CoAg2 in P-3m1 by GGA-PBE (remark: not the ground state) -> net moment m per formula unit 1.65 μB
Pt5Be3 in P4/mmm by r²SCAN -> net moment m per formula unit 0.00 μB
Ca2RhSi in Amm2 by r²SCAN -> net moment m per formula unit 0.00 μB
S₃SbSc in P2₁/m by r2SCAN+rVV10 -> net moment m per formula unit 0.00 μB